[MN15-L] WV in R3̄m, 4/4 superlattice: density of states N(E) averaged over approximately EF ± 0.4 eV = 0.855 states/eV per atom
[r2SCAN+rVV10] InRbCs₂P₂ in Ibam: computed lowest direct bandgap = 1.18 eV
[r2SCAN+U] NiCr2O4 in Ima2: n-type DOS effective mass = 12 m₀, effective conduction band density of states (300 K) = 1e+21 cm⁻³, energy separation to the next conduction band of the same spin = 0.00 eV, hole effective mass = 3.0 m₀, mdh* = 4.9 m₀, effective density of states at the valence band edge at 300 K = 2.7e+20 cm⁻³
[DFT-r2SCAN] Ni₂BaGe in R3̄m, Co replacing Ni (Co_Ni), 1/16 substitution: lattice parameter a = 4.128 Å, c = 16.62 Å, average distance from the dopant site to its 6 nearest neighbors = 2.426 Å, lattice volume change on a per-atom basis = -0.086 %
[r2SCAN+rVV10] Nb₃Br₇Cl in P3m1: mh* (ab plane) = 6.7 m₀, hole effective mass along the c axis = 32 m₀
[DFT-r2SCAN] Cu₂Pd₆Mg in P4₂/mnm: electronic density of states at the Fermi level N(EF) = 0.65 per eV per atom
[DFT-PBEsol] MoCuNi2 in Pmm2: lowest zone-center optical phonon frequency (negative if imaginary) = 95.89 cm^-1, dimensionless electron–phonon coupling λel-ph = 0.665, electronic MFP λe (T = 300 K) = 2.958 nm
[DFT-r2SCAN] Zn2SbTi3O8 in R-3m: cell volume per atom = 11.5 Å³/atom
[DFT-PBEsol] L10 CuAu in P4/mmm, Ge replacing Au (Ge_Au), 1/16 substitution: ΔE_sub = 0.22 eV
[r2SCAN+U] RhPt₂CuO₆ in Cmmm: Cu 3d orbital occupancy per atom = 9.3, band center ε_3d − EF of occupied Cu states = -4.04 eV, Pt 5d orbital occupancy per atom = 7.7, band center ε_5d − EF of occupied Pt states = -4.50 eV, Rh 4d orbital occupancy per atom = 7.5, band center ε_4d − EF of occupied Rh states = -2.54 eV
[r2SCAN+U] Ni₂CoFe₃P₆O₂₄ in R3: cell volume per atom = 11.9 Å³/atom
[r2SCAN+U] V₃MgO₈ in P2₁/c: shear modulus = 46 GPa, elastic modulus (E) = 120 GPa
[DFT-r2SCAN] WCuO₄ in P2₁/c: B0 = 190 GPa; vs expt.: WCuO4 (P-1): bulk modulus = 139 GPa
[PBEsol+U] V₄CrMnO₁₂ in P1: max. thickness-shear k² = 4.8 %, maximum e31,f = 0.64 C/m2, maximum piezoelectric energy-harvesting figure of merit (FOM) = 3.4 GPa
[r2SCAN shifted to the HSE06 gap] PbLi₂Na₂O₄ in C2/m: direct absorption edge (α = 1 μm⁻¹) = 3.12 eV, computed blueshift of the absorption onset from the bandgap = 0.24 eV, direct absorption edge (α = 10 μm⁻¹) = 3.86 eV, α at 589 nm (direct transitions only) = 0.00 per μm, ideal solar cell efficiency for a 0.5 μm thick absorber with direct absorption only = 3.2 %
[r2SCAN+U] TaNpKO₆ in Imma: abs(CQ) for Ta = 1517 MHz, highest pure quadrupole resonance frequency of tantalum = 325 MHz
[DFT-r2SCAN] RuLa₃Ca₂ in Immm (remark: metallic, and in good metals electrons carry most of the heat): Pugh ratio (K/G) = 1.80, longitudinal sound velocity = 2.93 km/s, transverse sound velocity = 1.65 km/s, average sound velocity = 1.84 km/s, TD = 163 K, minimum lattice thermal conductivity = 0.31 W m⁻¹ K⁻¹
[EAM (force field)] PdCo₂Fe in P3m1: B0 = 164 GPa
[DFT-r2SCAN] Ti₂V₂O₇ (010) in P1̄, 15.0 Å thick film: γ_surf = 1.12 J/m²
[DFT-r2SCAN] Zn₁₇ZrCa in R3m: CIELAB lightness L* = 81, color coordinate a* = 1, color parameter b* = -4, colour coordinate C* (CIELAB) = 4
[DFT-r2SCAN] GaAu₂Y₃ in P4/mmm: electronic density of states at the Fermi level N(EF) = 0.53 per eV per atom
[DFT-r2SCAN] Al₄PdIr₃ in P4/mmm: volume-normalized absorption cross section of a small nanosphere in water (400–700 nm) = 20 μm²/μm³, volume-normalized absorption cross section of a small nanosphere in water (700–1350 nm) = 7.3 μm²/μm³
[DFT-r2SCAN] Li₈GeO₆ in P6₃cm (remark: signs depend on the cell's orientation): piezo constant e15 = -0.04 C/m2, piezo constant e31 = -0.10 C/m2, piezo constant e33 = -0.18 C/m2
[DFT-HSE06] AlIn₂AsSe₃ in Cm: computed lowest direct bandgap = 1.37 eV
[PBEsol+DMFT] InTiSb in P4/nmm: computed VBM–CBM gap = 0.00 eV
[r2SCAN+rVV10 shifted to the HSE06 gap] C₁₈H₁₆Cl₂N₂O₂ in P1̄: direct absorption edge (α = 1 μm⁻¹) = 4.97 eV, computed blueshift of the absorption onset from the bandgap = 0.11 eV, direct absorption edge (α = 10 μm⁻¹) = 5.03 eV, α at 589 nm (direct transitions only) = 0.00 per μm, ideal solar cell efficiency for a 0.5 μm thick absorber with direct absorption only = 0.0 %
[r2SCAN+rVV10 with HSE06 band edges] P4/nmm HfSiS(001) on C2/m Al2O3(100) (remark: this method failed a lab check: a barrier's change between two metals on one substrate): electron barrier height = 3.57 eV, hole barrier height = 3.06 eV
[r2SCAN+rVV10] SiC(100) (F4̄3m)/tetragonal Sr₃Ti₂O₇(001) interface: minimum interfacial distance = 1.24 Å
[DFT-r2SCAN] YCuAu in P-6m2: electric field gradient (EFG) Vzz at yttrium nuclei = -2.70 ×10²¹ V/m², asymmetry parameter η of the Y EFG tensor = 0.00, electric field gradient (EFG) Vzz at copper nuclei = 7.34 ×10²¹ V/m², asymmetry parameter η of the Cu EFG tensor = 0.00, abs(CQ) for Cu = 39.0 MHz, highest pure quadrupole resonance frequency of copper = 19.5 MHz
[PBEsol+DMFT] TiN, [001], [110] shear strain component = +1.2%: largest persistent d-electron local moment in the paramagnet = 0.100 Bohr magnetons, largest instantaneous d-shell moment m_inst = 1.427 Bohr magnetons, quasiparticle mass enhancement factor m*/mb = 1.188
[DFT-r2SCAN] ZnCaSi in P6₃/mmc: avg. Bader charge (Ca) = 1.42 e, avg. Bader charge (Zn) = -0.32 e, avg. Bader charge (Si) = -1.10 e
[DFT-r2SCAN] CuRh₃La₂P₄ in P4̄m2: wavelength of the reflectance dip = 510 nm, reflectivity at the dip = 34 %